First-principles data

Crystal; Space group; Case; Functional; Remark; Result
RuCuAg2; P4mm; -; HSE06; -; wavenumber of the lowest-lying optical phonon at the Brillouin zone centre (negative if imaginary) 70.46 cm⁻¹
ZrN (zirconium mononitride); P-62m; -; r2SCAN; -; wavenumber of the lowest-lying optical phonon at the Brillouin zone centre (negative if imaginary) 131.1 cm⁻¹
Ag3Zr; P63/mmc; -; PET-MAD-S 1.6 (machine-learned potential); -; wavenumber of the lowest-lying optical phonon at the Brillouin zone centre (negative if imaginary) 33.25 cm⁻¹
RuGe2; C2/m; at 5 GPa; PBEsol; -; wavenumber of the lowest-lying optical phonon at the Brillouin zone centre (negative if imaginary) 127.3 cm⁻¹
InPt5Ge; P4/mmm; -; PET-MAD-S 1.6 (machine-learned potential); -; wavenumber of the lowest-lying optical phonon at the Brillouin zone centre (negative if imaginary) 64.55 cm⁻¹
MoTaNb2; Fm-3m; -; SevenNet-0 (machine-learned potential); -; wavenumber of the lowest-lying optical phonon at the Brillouin zone centre (negative if imaginary) 75.04 cm⁻¹
AlIn2P2Sb; Cm; -; PET-OMat-S (machine-learned potential); -; "wavenumber of the lowest-lying optical phonon at the Brillouin zone centre (negative if imaginary) 51.71 cm⁻¹; average κL at 300 K 11.53 W/m-K; isotopically pure lattice thermal conductivity κ_pure at 300 K, averaged over x, y and z 11.59 W/m-K"
AgCo2Zr2; Immm; under biaxial strain of +0.75% in the (001) plane; r2SCAN; -; wavenumber of the lowest-lying optical phonon at the Brillouin zone centre (negative if imaginary) 108.4 cm⁻¹
MgCd2Zn5Se8; P3m1; -; r2SCAN; -; "wavenumber of the lowest-lying optical phonon at the Brillouin zone centre (negative if imaginary) 19.71 cm⁻¹; average κL at 300 K 5.904 W/m-K; κL (⊥ c, 300 K) 6.840 W/m-K; κL along the c axis at 300 K 4.034 W/m-K; isotopically pure lattice thermal conductivity κ_pure at 300 K, averaged over x, y and z 6.147 W/m-K"
Y2LaNC2; P-3m1; under biaxial strain of -2% in the (0001) plane; PET-OMAD-S (machine-learned potential); -; wavenumber of the lowest-lying optical phonon at the Brillouin zone centre (negative if imaginary) 77.01 cm⁻¹
MnCuZn6; P4/mmm; +2% biaxial strain in the (001) plane; r2SCAN; -; wavenumber of the lowest-lying optical phonon at the Brillouin zone centre (negative if imaginary) 70.79 cm⁻¹
Al4InSbAs4; Imm2; under biaxial strain of +0.5% in the (001) plane; r2SCAN; -; "wavenumber of the lowest-lying optical phonon at the Brillouin zone centre (negative if imaginary) 54.96 cm⁻¹; mean clamped-ion dielectric constant 9.372; directionally averaged long-wavelength refractive index 3.061"
Ni2ZrSi2; I4/mmm; -2.25% biaxial strain parallel to (110), zero out-of-plane strain; PET-OMat-S (machine-learned potential); -; wavenumber of the lowest-lying optical phonon at the Brillouin zone centre (negative if imaginary) 170.9 cm⁻¹
TaCrF6; Fm-3m; -; r2SCAN; doubtful: the run may have ended in a false, metastable or unconverged electronic or spin state; wavenumber of the lowest-lying optical phonon at the Brillouin zone centre (negative if imaginary) -1022 cm⁻¹
SnHfO4; Cmmm; P = 7.5 GPa; r2SCAN; -; "wavenumber of the lowest-lying optical phonon at the Brillouin zone centre (negative if imaginary) 95.78 cm⁻¹; average κL at 300 K 36.83 W/m-K; isotopically pure lattice thermal conductivity κ_pure at 300 K, averaged over x, y and z 37.58 W/m-K"
tetragonal perovskite SRO; I4/mcm; +1% biaxial strain parallel to (110), zero out-of-plane strain; PET-OMat-S (machine-learned potential); -; wavenumber of the lowest-lying optical phonon at the Brillouin zone centre (negative if imaginary) -83.79 cm⁻¹
ZnCdTl2F6; P4/mmm; under biaxial strain of +2.4% in the (001) plane; r2SCAN; -; "wavenumber of the lowest-lying optical phonon at the Brillouin zone centre (negative if imaginary) -44.30 cm⁻¹; mean clamped-ion dielectric constant 3.102; directionally averaged long-wavelength refractive index 1.761; optical anisotropy Δn (ne − no) 0.013"
Cu3Mg3P4; P-43m; -; PET-OMat-S (machine-learned potential); -; wavenumber of the lowest-lying optical phonon at the Brillouin zone centre (negative if imaginary) 71.71 cm⁻¹
IrRh2Co; I-4m2; -; SevenNet-l3i5 (machine-learned potential); -; wavenumber of the lowest-lying optical phonon at the Brillouin zone centre (negative if imaginary) 92.42 cm⁻¹
AgFr4Br3; Cmmm; -; r2SCAN; -; wavenumber of the lowest-lying optical phonon at the Brillouin zone centre (negative if imaginary) 16.63 cm⁻¹
FeCu; P4/mmm; -; MACE-MPA-0 (machine-learned potential); -; wavenumber of the lowest-lying optical phonon at the Brillouin zone centre (negative if imaginary) 163.8 cm⁻¹
ZnCd4SeTe4; I-4m2; -; r2SCAN; -; wavenumber of the lowest-lying optical phonon at the Brillouin zone centre (negative if imaginary) 29.88 cm⁻¹
Ta2Pd; P4/nmm; at 2 GPa; r2SCAN; -; wavenumber of the lowest-lying optical phonon at the Brillouin zone centre (negative if imaginary) 81.63 cm⁻¹
Co2B (dicobalt boride); I4/mcm; +1.6% biaxial strain parallel to (001), zero out-of-plane strain; r2SCAN; -; wavenumber of the lowest-lying optical phonon at the Brillouin zone centre (negative if imaginary) 146.7 cm⁻¹